Within HSE06, the complex formed by an O-site vacancy and substitutional N on the O site in cubic yttrium oxide is found to have a metastable (3+/4+) CTL above the VBM of 1.50 eV, a metastable (3+/4+) CTL below the CBM of 4.16 eV, a metastable (2+/3+) CTL above the VBM of 1.38 eV and a metastable (2+/3+) CTL below the CBM of 4.28 eV.
Within r²SCAN, Pd4Ag3Au4 in Immm is found to have an ε2^inter(0.5 eV) of 59, an ε2^inter(0.75 eV) of 32, an ε2^inter(1 eV) of 24, an ε2^inter(1.25 eV) of 20, an ε2^inter(1.5 eV) of 19 and an ε2^inter(2 eV) of 15.
tetragonal gallium bismuth arsenide (Ga2BiAs) in I-42d was studied in Boltzmann equation in r2SCAN+rVV10 (remark: without scattering by electrons), where its r2SCAN Boltzmann-transport lattice thermal conductivity anisotropy (highest/lowest direction) at 300 K equals 1.10, its minimum principal component of κph(300 K) from the BTE at the r²SCAN level equals 10.40 W/mK and its average κ_lat (r2SCAN+vdW, 300 K) equals 11.1 W/mK.
orthorhombic rubidium samarium copper sulfide (RbSm2CuS4) in Cmcm (evaluated at temperature T = 300 K) was studied in r²SCAN, where its wavenumber below which modes carry 50% of the heat in a polycrystal with 100 nm grains equals 53 cm^-1 and its wavenumber below which modes carry 90% of the heat in a polycrystal with 100 nm grains equals 105 cm^-1.
Within r2SCAN+rVV10 with HSE06 band edges, Se on As's site in ZnAs2O4 in P21/c (site 4e at 0.49 0.72 0.91) (remark: further charges may be stable) is found to have a ZPL energy for hole capture by the -1 charge state of 2.76 eV, a reorganization energy for hole capture by the q = -1 defect of 0.93 eV, a mean phonon energy Eph for capture of a hole by the -1 charge state of 48 meV, a lower-bound Huang-Rhys factor for capture of a hole by the defect with charge -1 of 19.1, a classical barrier height Eb for nonradiative h⁺ capture at q = -1 of 0.91 eV and a PL band maximum ħω_max for radiative capture of a VBM hole in charge state -1 of 1.83 eV.
Within r²SCAN, monoclinic nickel antimonide (Ni7Sb3) in C2/m is found to have a DOS(EF) (with SOC) of 0.63 per eV per atom.
triclinic AsSe2Te in P1 was studied in HSE06 + spin-orbit coupling, where its intrinsic conductivity normalised by the relaxation time τ at 900 K equals 0.0018 ×10¹⁸ per Ω m s.
Within HSE06, cubic CdS(110) with a CdSnAs2(110) overlayer (remark: not checked against measurements) is found to have a valence band offset Ev(CdSnAs2) − Ev(CdS) of 1.41 eV and a conduction band offset Ec(CdSnAs2) − Ec(CdS) of -0.51 eV.
Within r2SCAN+rVV10, triclinic AgF12P2 in P-1 is found to have an average atomic basin volume of silver from Bader analysis of 15.0 Å³, an average atomic basin volume of phosphorus from Bader analysis of 2.2 Å³ and an average atomic basin volume of fluorine from Bader analysis of 13.1 Å³.
Within r2SCAN+rVV10, cubic magnesium zinc telluride (Mg3ZnTe4) in P-43m is found to have a density of 4.20 g cm⁻³, a formation energy with respect to competing phases of 15 meV atom⁻¹ and a cohesive energy (E_coh) of 3.03 eV atom⁻¹.
Within r²SCAN, HfZn3AlGa2 in C2/m (C2/m order with 33% unlike pairs) is found to have a density of states within about 0.4 eV of the Fermi energy of 0.263 states/eV per atom and a relative energy vs. the C2/m ordering with 67% heteroatomic pairs of 3.313 meV atom⁻¹.
monoclinic copper zinc fluoride (CuZn2F6) in P21/c (evaluated at temperature T = 300 K) was studied in r²SCAN, where its κL along a in a single 100 nm grain equals 3.2 W/mK, its lattice thermal conductivity along the b axis within a single 100 nm grain equals 1.6 W/mK and its c-axis κph within one 100 nm crystallite equals 2.8 W/mK.